DFT results

Within r²SCAN+U, the (1 3 -1) surface plane of HgNiMn₂O₆ [C2/m, no. 12] is found to have a surface formation energy of 1.0 J m-2. Within r2SCAN meta-GGA, the (100) surface of Pd5SnSi [P4/mmm] (ending in half a plane of Pd2Sn over Pd3Si) is found to have a surface formation energy of 1.6 J m-2. The (20-21) surface of Sc3GeN2 [P63/mmc] was studied in r²SCAN+rVV10, where its surface formation energy equals 1.8 J m-2. The (1 0 1) surface plane of FeTaTe₃ [P2₁/m, no. 11] (Te-terminated, with Te and Ta beneath) was studied in r²SCAN+rVV10, where its surface formation energy equals 0.4 J m-2. Within r2SCAN meta-GGA, the (01-12) surface of SrZn(CO3)2 [R-3] (ending in half a plane of O over C, O, half a plane of O and SrZn) is found to have a surface formation energy of 0.6 J m-2. The (1 1 0) surface plane of Ag₄In₃ [I4/mmm, no. 139] was studied in r2SCAN meta-GGA, where its surface formation energy equals 0.5 J m-2. The (1 1 0) surface plane of La₅Ge₃N [Pnma, no. 62] was studied in r²SCAN+rVV10, where its surface formation energy equals 1.1 J m-2. The (0 0 1) surface plane of Y₂RhGa₃ [Cm, no. 8] was studied in r²SCAN+rVV10, where its surface formation energy equals 1.4 J m-2. Within r²SCAN+rVV10, the (001) surface of Rb2VSe3 [Fmmm] (remark: perhaps lowered by a distortion) is found to have a surface formation energy of 0.2 J m-2. Within r2SCAN meta-GGA, the (01-12) surface plane of Chevrel-phase TlMo₆S₈ (terminated by a half-occupied layer of S, with Mo beneath) is found to have a surface formation energy of 0.4 J m-2. Within r²SCAN+rVV10, the (1 0 3) surface plane of RbSb [P2₁2₁2₁, no. 19] (remark: may be polar) is found to have a surface formation energy of 0.3 J m-2. Within SevenNet-l3i5 (machine-learned potential), the (1 1 0) surface plane of MnAuAg [I4mm, no. 107] (11.7 Å thick film) is found to have a surface formation energy of 0.7 J m-2.